First-principles data

orthorhombic PbGe2Si5 (Pmm2) by GFN1-xTB (tight binding) => shear modulus (Hill average) 24.48 GPa, Young's modulus (Hill average) 65.53 GPa, Poisson's ratio (Hill average) 0.339, longitudinal speed of sound in a polycrystal 4.927 km/s, transverse speed of sound in a polycrystal 2.433 km/s, elastic Debye temperature 279.1 K
tetragonal NaMgP (P4/nmm) by r2SCAN meta-GGA => elastic constant (C11) 93.3 GPa, elastic constant (C12) 4.9 GPa, elastic constant (C13) 23.3 GPa, elastic constant (C33) 76.1 GPa, elastic constant (C44) 17.7 GPa, elastic constant (C66) 26.1 GPa